* tetragonal TiAl$_{3}$(001) on a rhombohedral YOF(0001) substrate: r2SCAN+rVV10 (remark: this method failed a lab check: work of separation) work of separation 0.58 J/m²